Within r2SCAN, Gd₂Ti₃Ge₄ (No. 62) is found to have an energy above the hull (EAH) of 0.0 meV atom⁻¹, an atomisation energy per atom of 5.03 eV atom⁻¹, a density of states at the Fermi level of 0.50 per eV per atom, a γ_bare of 10.53 mJ/(mol K²) and a ρ_calc of 7.25 g/cm³.
ZrPd₆Zn (No. 123) was studied in r2SCAN, where its energy above the hull (EAH) equals 10 meV atom⁻¹, its atomisation energy per atom equals 4.59 eV atom⁻¹, its density of states at the Fermi level equals 0.52 per eV per atom, its γ_bare equals 9.84 mJ/(mol K²) and its ρ_calc equals 10.77 g/cm³.
Zr₃CoNiIrAl₃ (No. 174) was studied in r2SCAN, where its energy above the hull (EAH) equals 17 meV atom⁻¹, its atomisation energy per atom equals 5.67 eV atom⁻¹, its density of states at the Fermi level equals 0.47 per eV per atom, its γ_bare equals 10.08 mJ/(mol K²), its ρ_calc equals 7.52 g/cm³ and its E_form (SOC) equals -0.744 eV atom⁻¹.
Rb₃LiCa₂F₉ (No. 164) was studied in r2SCAN, where its energy above the hull (EAH) equals 66 meV atom⁻¹, its atomisation energy per atom equals 4.31 eV atom⁻¹, its density of states at the Fermi level equals 0.72 per eV per atom, its γ_bare equals 25.3 mJ/(mol K²) and its ρ_calc equals 3.52 g/cm³.
LaAgGaAl2 (Imm2) was studied in r2SCAN, where its energy above the hull (EAH) equals 4 meV atom⁻¹, its atomisation energy per atom equals 3.88 eV atom⁻¹, its density of states at the Fermi level equals 0.27 per eV per atom, its γ_bare equals 3.10 mJ/(mol K²) and its ρ_calc equals 5.93 g/cm³.
Within r2SCAN, Ca₃Pd₂P₃ (No. 63) is found to have an energy above the hull (EAH) of 17 meV atom⁻¹, an atomisation energy per atom of 4.23 eV atom⁻¹, a density of states at the Fermi level of 0.30 per eV per atom, a γ_bare of 5.68 mJ/(mol K²) and a ρ_calc of 4.39 g/cm³.
Within r2SCAN, La₃Pd₂B₂N₃ (No. 139) is found to have an energy above the hull (EAH) of 71 meV atom⁻¹, an atomisation energy per atom of 5.88 eV atom⁻¹, a density of states at the Fermi level of 0.38 per eV per atom, a γ_bare of 9.0 mJ/(mol K²) and a ρ_calc of 7.52 g/cm³.
Ti₃Ga₂O (No. 213) was studied in r2SCAN, where its energy above the hull (EAH) equals 0.0 meV atom⁻¹, its atomisation energy per atom equals 5.09 eV atom⁻¹, its density of states at the Fermi level equals 0.22 per eV per atom, its γ_bare equals 3.18 mJ/(mol K²) and its ρ_calc equals 6.25 g/cm³.
Within r2SCAN, Sc2ZrRu5Si2 (P4/mbm) is found to have an energy above the hull (EAH) of 23 meV atom⁻¹, an atomisation energy per atom of 6.20 eV atom⁻¹, a density of states at the Fermi level of 0.65 per eV per atom, a γ_bare of 15.3 mJ/(mol K²) and a ρ_calc of 7.89 g/cm³.
Sc₃Ru (No. 63) was studied in r2SCAN, where its energy above the hull (EAH) equals 26 meV atom⁻¹, its atomisation energy per atom equals 4.95 eV atom⁻¹, its density of states at the Fermi level equals 0.87 per eV per atom, its γ_bare equals 8.20 mJ/(mol K²) and its ρ_calc equals 4.66 g/cm³.
Ni₃Pd₂Pt₆ (No. 2) was studied in r2SCAN, where its energy above the hull (EAH) equals 64 meV atom⁻¹, its atomisation energy per atom equals 5.17 eV atom⁻¹, its density of states at the Fermi level equals 0.88 per eV per atom, its γ_bare equals 22.8 mJ/(mol K²), its ρ_calc equals 16.55 g/cm³ and its E_form (SOC) equals -0.050 eV atom⁻¹.
Ti3Mo3Ga2 (Pmm2) was studied in r2SCAN, where its energy above the hull (EAH) equals 106 meV atom⁻¹, its atomisation energy per atom equals 4.85 eV atom⁻¹, its density of states at the Fermi level equals 1.17 per eV per atom, its γ_bare equals 22.08 mJ/(mol K²) and its ρ_calc equals 7.65 g/cm³.
Within r2SCAN, MnZn₂Ga (No. 139) is found to have an energy above the hull (EAH) of 42 meV atom⁻¹, an atomisation energy per atom of 2.34 eV atom⁻¹, a density of states at the Fermi level of 0.41 per eV per atom, a γ_bare of 3.84 mJ/(mol K²) and a ρ_calc of 7.40 g/cm³.
Within r2SCAN, Bi₃IrO₇ (No. 63) is found to have an energy above the hull (EAH) of 32 meV atom⁻¹, an atomisation energy per atom of 4.22 eV atom⁻¹, a density of states at the Fermi level of 0.26 per eV per atom, a γ_bare of 6.7 mJ/(mol K²), a ρ_calc of 10.03 g/cm³ and an E_form (SOC) of -1.019 eV atom⁻¹.
Sc₃FeRu₄ (No. 123) was studied in r2SCAN, where its energy above the hull (EAH) equals 53 meV atom⁻¹, its atomisation energy per atom equals 5.62 eV atom⁻¹, its density of states at the Fermi level equals 0.73 per eV per atom, its γ_bare equals 13.84 mJ/(mol K²) and its ρ_calc equals 7.98 g/cm³.
MgZnGa₅ (No. 123) was studied in r2SCAN, where its energy above the hull (EAH) equals 105 meV atom⁻¹, its atomisation energy per atom equals 2.45 eV atom⁻¹, its density of states at the Fermi level equals 0.36 per eV per atom, its γ_bare equals 5.95 mJ/(mol K²) and its ρ_calc equals 5.78 g/cm³.
Within r2SCAN, Hf₆AuSn (No. 200) is found to have an energy above the hull (EAH) of 33 meV atom⁻¹, an atomisation energy per atom of 5.89 eV atom⁻¹, a density of states at the Fermi level of 0.51 per eV per atom, a γ_bare of 9.60 mJ/(mol K²), a ρ_calc of 13.85 g/cm³ and an E_form (SOC) of -0.298 eV atom⁻¹.
Within r2SCAN+rVV10, NbSbSe₄ (No. 12) is found to have an energy above the hull (EAH) of 48 meV atom⁻¹, an atomisation energy per atom of 3.99 eV atom⁻¹, a density of states at the Fermi level of 0.20 per eV per atom, a γ_bare of 2.88 mJ/(mol K²), a ρ_calc of 5.79 g/cm³ and an E_form (SOC) of -0.587 eV atom⁻¹.
LiO2 (Immm) was studied in r2SCAN, where its energy above the hull (EAH) equals 121 meV atom⁻¹, its atomisation energy per atom equals 3.33 eV atom⁻¹, its density of states at the Fermi level equals 0.33 per eV per atom, its γ_bare equals 2.34 mJ/(mol K²) and its ρ_calc equals 2.39 g/cm³.
HfZrTiNiPd₃As₄ (No. 6) was studied in r2SCAN, where its energy above the hull (EAH) equals 19 meV atom⁻¹, its atomisation energy per atom equals 4.94 eV atom⁻¹, its density of states at the Fermi level equals 0.10 per eV per atom, its γ_bare equals 2.5 mJ/(mol K²), its ρ_calc equals 8.81 g/cm³ and its E_form (SOC) equals -0.828 eV atom⁻¹.
Pd₈SbTe₂ (No. 12) was studied in r2SCAN, where its energy above the hull (EAH) equals 32 meV atom⁻¹, its atomisation energy per atom equals 3.95 eV atom⁻¹, its density of states at the Fermi level equals 0.38 per eV per atom, its γ_bare equals 10.0 mJ/(mol K²), its ρ_calc equals 10.78 g/cm³ and its E_form (SOC) equals -0.309 eV atom⁻¹.
Within r2SCAN, Au₃In₂Si (No. 63) is found to have an energy above the hull (EAH) of 40 meV atom⁻¹, an atomisation energy per atom of 3.44 eV atom⁻¹, a density of states at the Fermi level of 0.26 per eV per atom, a γ_bare of 3.66 mJ/(mol K²), a ρ_calc of 11.49 g/cm³ and an E_form (SOC) of -0.169 eV atom⁻¹.
Within r2SCAN, CeN (No. 225) is found to have an energy above the hull (EAH) of 0.0 meV atom⁻¹, an atomisation energy per atom of 6.08 eV atom⁻¹, a density of states at the Fermi level of 0.88 per eV per atom, a γ_bare of 4.16 mJ/(mol K²) and a ρ_calc of 7.81 g/cm³. Experiment gives it a cohesive energy of 293 kcal/mol (six-coordinate structure), a Sommerfeld coefficient of 8.3 mJ/(mol K²) (quoted value) and a density of 8.09 g/cm³ (cubic, theoretical).
Within r2SCAN, Pd6Ga2Sb (P-62m) is found to have an energy above the hull (EAH) of 54 meV atom⁻¹, an atomisation energy per atom of 4.18 eV atom⁻¹, a density of states at the Fermi level of 0.34 per eV per atom, a γ_bare of 7.29 mJ/(mol K²), a ρ_calc of 10.5 g/cm³ and an E_form (SOC) of -0.530 eV atom⁻¹.